According to rev-vdW-DF2, trigonal SnPt₃S₄Se₄ [P3m1] has a unit cell volume of 248.5 Å³ and a number of formula units Z of 1. According to r2SCAN meta-GGA, tetragonal YScGe [I4/mmm] has a volume of the unit cell (Z = 4) of 279.0 Å³. At the rev-vdW-DF2 level, triclinic Lu₅SbTeO₁₂ [P1] shows a unit cell volume of 250.9 Å³ and a number of atoms in the cell of 19. According to AM05, TiAl3-type TaPd₃ has a cell volume V of 118.9 Å³ and a number of atoms in the cell of 8. According to rev-vdW-DF2, omeiite (OsAs₂) [Pnnm] has a unit cell volume (Z = 2) of 103.3 Å³. According to r2SCAN+rVV10, rhombohedral YCuAlP [R3m] has a unit cell volume (hexagonal axes) of 446.6 Å³, a number of formula units Z of 6 and a volume per atom of 18.61 Å³. According to DFT (PBE), orthorhombic MnCoPtNi₅ [Pmmm] has a unit cell volume (8 atoms) of 94.85 Å³. According to DFT (PBEsol), NaCl has a volume of the conventional unit cell (8 atoms) of 176.5 Å³. At the r2SCAN+rVV10 level, Mg4Te3Se [P-4m2] shows a unit cell volume (8 atoms) of 251.1 Å³. According to HSE06 hybrid DFT, tetragonal K₂MgSnTe₄ [I4̄2m] has a unit cell volume of 560.3 Å³ and a number of atoms in the cell of 16. According to DFT (PBEsol), tetragonal Nb₅VIn₂ [I4/mmm] has a cell volume (16 atoms) of 285.1 Å³. According to r2SCAN meta-GGA, tetragonal MgCu₂Ag [P4mm] has a cell volume V of 58.72 Å³ and a number of formula units Z of 1. According to r2SCANh, monoclinic CaLaMgSbO₆ [Pc] has a volume of the unit cell of 244.4 Å³ and a number of atoms in the cell of 20. At the rev-vdW-DF2 level, orthorhombic In₂B₃N₄As [Imm2] shows a unit cell volume of 232.3 Å³, a number of atoms in the cell of 20 and a volume per atom of 11.61 Å³. At the r2SCAN meta-GGA level, Y2BeO4 [Pnma] shows a volume of the conventional unit cell of 363.4 Å³, a number of atoms in the cell of 28 and a volume per atom of 12.98 Å³. At the r2SCAN meta-GGA level, triclinic Sr₇NiRu₈F₄₈ [P1] shows a unit cell volume (Z = 1) of 855.7 Å³. At the r2SCAN meta-GGA level, monoclinic B₅As₃Sb₂ [C2] shows a conventional cell volume (20 atoms) of 306.7 Å³. At the MACE-MPA-0+D3(BJ) (machine-learned potential) level, ScIn2AlO6 [C2/m] shows a unit cell volume of 224.0 Å³, a number of atoms in the cell of 20 and a volume per atom of 11.20 Å³. At the r2SCAN meta-GGA level, rhombohedral HfOS [R3̄m] shows a unit-cell volume (hexagonal axes, 18 atoms) of 308.3 Å³. According to r2SCAN+rVV10, K2NaAlAs2 [Ibam] has a cell volume V (Z = 4) of 638.6 Å³. According to AM05, rutile ZnF₂ has a conventional cell volume (Z = 2) of 70.43 Å³ and a volume per atom of 11.74 Å³. According to r2SCAN meta-GGA, hexagonal Sc₄Co₃B₄ [P6/mmm] has a conventional cell volume of 275.9 Å³ and a number of formula units Z of 2. At the r2SCAN meta-GGA level, trigonal Ni₂Pt₇ [P3̄1m] shows a unit cell volume of 131.1 Å³, a number of formula units Z of 1 and a volume per atom of 14.57 Å³. According to DFT (PBEsol), Nb3W4Mo [I4/mmm] has a volume of the conventional unit cell (32 atoms) of 517.7 Å³.